Computed values

Compound  Symmetry  Theory  Remark  Result
NbIrS4  Pmn21  HSE06 with spin–orbit coupling  -  Seebeck coefficient S of the undoped material at 600 K -300 μV K⁻¹; Seebeck coefficient S of the undoped material at 900 K -263 μV K⁻¹
SnP2Se3S3  R3  r²SCAN with spin–orbit coupling  The undoped crystal's own electrons and holes change the coefficient by 10 μV/K or more up to 10¹⁸ per cm³ at 900 K, and the second set's often at heavier doping and lower temperature too. Those values hang on the gap, and on giving electrons and holes the same relaxation time. r2SCAN usually makes a gap too narrow. HSE06 gives these bands a gap of 1.51 eV  undoped thermopower at 600 K with ∇T along a -194 μV K⁻¹; undoped thermopower at 900 K with ∇T along a -82 μV K⁻¹; Seebeck coefficient along c at zero doping and T = 600 K -874 μV K⁻¹; Seebeck coefficient along c at zero doping and T = 900 K -585 μV K⁻¹
BiScO4  Cmmm  r²SCAN with spin–orbit coupling  The undoped crystal's own electrons and holes change the coefficient by 10 μV/K or more up to 10¹⁹ per cm³ at 900 K, and the second set's often at heavier doping and lower temperature too. Those values, of which some even have their sign reversed, hang on the gap, and on giving electrons and holes the same relaxation time. r2SCAN usually makes a gap too narrow. HSE06 gives these bands a gap of 1.80 eV  undoped thermopower at 600 K with ∇T along a -530 μV K⁻¹; undoped thermopower at 900 K with ∇T along a -386 μV K⁻¹; intrinsic Seebeck coefficient along the b axis at 600 K -473 μV K⁻¹; intrinsic Seebeck coefficient along the b axis at 900 K -317 μV K⁻¹; Seebeck coefficient along c at zero doping and T = 600 K -532 μV K⁻¹; Seebeck coefficient along c at zero doping and T = 900 K -373 μV K⁻¹
Ag2BeSiTe4  I-4  r²SCAN with spin–orbit coupling  -  undoped thermopower at 600 K with ∇T along a -157 μV K⁻¹; undoped thermopower at 900 K with ∇T along a -52 μV K⁻¹; Seebeck coefficient along c at zero doping and T = 600 K 77 μV K⁻¹; Seebeck coefficient along c at zero doping and T = 900 K 101 μV K⁻¹
Ca2ZnBi2 intermetallic  Cmc21  r²SCAN with spin–orbit coupling  The undoped crystal's own electrons and holes change the coefficient by 10 μV/K or more up to 10¹⁹ per cm³ at 300 K, up to 10²⁰ at 600 K and up to 10²⁰ at 900 K, and the second set's often at heavier doping and lower temperature too. Those values, of which some even have their sign reversed, hang on the overlap, and on giving electrons and holes the same relaxation time. r2SCAN can close a real gap. HSE06 gives these bands no gap  undoped thermopower at room temperature with ∇T along a -51 μV K⁻¹; undoped thermopower at 600 K with ∇T along a -75 μV K⁻¹; undoped thermopower at 900 K with ∇T along a -86 μV K⁻¹; intrinsic Seebeck coefficient along the b axis at room temperature 25 μV K⁻¹; intrinsic Seebeck coefficient along the b axis at 600 K 53 μV K⁻¹; intrinsic Seebeck coefficient along the b axis at 900 K 70 μV K⁻¹
skutterudite iridium triantimonide  -  r²SCAN with spin–orbit coupling  The undoped crystal's own electrons and holes change the coefficient by 10 μV/K or more up to 10¹⁸ per cm³ at 600 K and up to 10¹⁸ at 900 K, and the second set's often at heavier doping and lower temperature too. Those values hang on the gap, and on giving electrons and holes the same relaxation time. HSE06 gives these bands a gap of 0.70 eV  Seebeck coefficient S of the undoped material at room temperature 248 μV K⁻¹; Seebeck coefficient S of the undoped material at 600 K 149 μV K⁻¹; Seebeck coefficient S of the undoped material at 900 K 126 μV K⁻¹
Zr2RuPdSb2 (zirconium ruthenium palladium antimonide)  I-42d  HSE06 with spin–orbit coupling  -  Seebeck coefficient S of the undoped material at 600 K 37 μV K⁻¹; Seebeck coefficient S of the undoped material at 900 K -8 μV K⁻¹
Mg2Ge2As3P  C2  HSE06 with spin–orbit coupling  -  undoped Seebeck coefficient along the best-conducting direction at 900 K -107 μV K⁻¹; intrinsic thermopower along the second most conductive direction at 900 K -318 μV K⁻¹; thermopower S at 900 K (undoped, direction of third-highest electrical conductivity) -317 μV K⁻¹
Ca4BiSbO  I4mm  r²SCAN with spin–orbit coupling  The undoped crystal's own electrons and holes change the coefficient by 10 μV/K or more up to 10¹⁸ per cm³ at 900 K, and the second set's often at heavier doping and lower temperature too. Those values hang on the gap, and on giving electrons and holes the same relaxation time. r2SCAN usually makes a gap too narrow. HSE06 gives these bands a gap of 1.09 eV  Seebeck coefficient S of the undoped material at 600 K -86 μV K⁻¹; Seebeck coefficient S of the undoped material at 900 K -54 μV K⁻¹
Cu2HgSiTe3Se  Cm  HSE06 with spin–orbit coupling  -  thermopower S at room temperature (undoped, direction of third-highest electrical conductivity) -504 μV K⁻¹; thermopower S at 600 K (undoped, direction of third-highest electrical conductivity) -210 μV K⁻¹; thermopower S at 900 K (undoped, direction of third-highest electrical conductivity) -118 μV K⁻¹
Y3BiO3 (yttrium bismuth oxide)  C2/m  r²SCAN with spin–orbit coupling  The undoped crystal's own electrons and holes change the coefficient by 10 μV/K or more up to 10¹⁹ per cm³ at 600 K and up to 10¹⁹ at 900 K, and the second set's often at heavier doping and lower temperature too. Those values hang on the gap, and on giving electrons and holes the same relaxation time. r2SCAN usually makes a gap too narrow. HSE06 gives these bands a gap of 0.70 eV  thermopower S at room temperature (undoped, direction of third-highest electrical conductivity) -27 μV K⁻¹; thermopower S at 600 K (undoped, direction of third-highest electrical conductivity) -89 μV K⁻¹; thermopower S at 900 K (undoped, direction of third-highest electrical conductivity) -124 μV K⁻¹
SnGe3Te4  R3m  r²SCAN with spin–orbit coupling  The undoped crystal's own electrons and holes change the coefficient by 10 μV/K or more up to 10¹⁸ per cm³ at 300 K, up to 10¹⁹ at 600 K and up to 10¹⁹ at 900 K, and the second set's often at heavier doping and lower temperature too. Those values hang on the gap, and on giving electrons and holes the same relaxation time. r2SCAN usually makes a gap too narrow. HSE06 gives these bands a gap of 0.17 eV  Seebeck coefficient S of the undoped material at room temperature 54 μV K⁻¹; Seebeck coefficient S of the undoped material at 600 K 25 μV K⁻¹; Seebeck coefficient S of the undoped material at 900 K 40 μV K⁻¹
BeSiAsP  I212121  HSE06 with spin–orbit coupling  -  undoped thermopower at 900 K with ∇T along a 77 μV K⁻¹; intrinsic Seebeck coefficient along the b axis at 900 K 147 μV K⁻¹; Seebeck coefficient along c at zero doping and T = 900 K -202 μV K⁻¹
Ba2GaSbO  P21/m  HSE06 with spin–orbit coupling  -  thermopower S at room temperature (undoped, direction of third-highest electrical conductivity) 176 μV K⁻¹; thermopower S at 600 K (undoped, direction of third-highest electrical conductivity) 147 μV K⁻¹; thermopower S at 900 K (undoped, direction of third-highest electrical conductivity) 131 μV K⁻¹
Sr3Al2Sn2  Immm  r²SCAN with spin–orbit coupling  The undoped crystal's own electrons and holes change the coefficient by 10 μV/K or more up to 10²¹ per cm³ at 300 K, up to 10²¹ at 600 K and up to 10²¹ at 900 K, and the second set's often at heavier doping and lower temperature too. Those values, of which some even have their sign reversed, hang on the overlap, and on giving electrons and holes the same relaxation time. r2SCAN can close a real gap. HSE06 gives these bands no gap  Seebeck coefficient S of the undoped material at room temperature -2 μV K⁻¹; Seebeck coefficient S of the undoped material at 600 K -6 μV K⁻¹; Seebeck coefficient S of the undoped material at 900 K -10 μV K⁻¹
Sc2Rh5AlB2  P4/mbm  r²SCAN with spin–orbit coupling  The undoped crystal's own electrons and holes change the coefficient by 10 μV/K or more up to 10²¹ per cm³ at 300 K, up to 10²¹ at 600 K and up to 10²¹ at 900 K, and the second set's often at heavier doping and lower temperature too. Those values hang on the overlap, and on giving electrons and holes the same relaxation time. r2SCAN can close a real gap. HSE06 gives these bands no gap  undoped thermopower at room temperature with ∇T along a 45 μV K⁻¹; undoped thermopower at 600 K with ∇T along a 72 μV K⁻¹; undoped thermopower at 900 K with ∇T along a 80 μV K⁻¹; Seebeck coefficient along c at zero doping and T = 300 K 12 μV K⁻¹; Seebeck coefficient along c at zero doping and T = 600 K 9 μV K⁻¹; Seebeck coefficient along c at zero doping and T = 900 K -4 μV K⁻¹